First-principles data

- Li2Dy2HfS6 (C2/m): r²SCAN (remark: 4f levels left out) theoretical least direct gap 2.60 eV, theoretical band gap with spin-orbit coupling 2.12 eV, theoretical least direct gap with spin-orbit coupling 2.58 eV
- KHo(CO3)2 (C2/c): r²SCAN (remark: 4f levels left out) theoretical least direct gap 4.99 eV
- SnInAgTe₄ (#82): HSE theoretical least direct gap 1.31 eV, theoretical band gap with spin-orbit coupling 1.00 eV, theoretical least direct gap with spin-orbit coupling 1.00 eV
- Ge3Se5F2 (P-1): HSE theoretical least direct gap 2.32 eV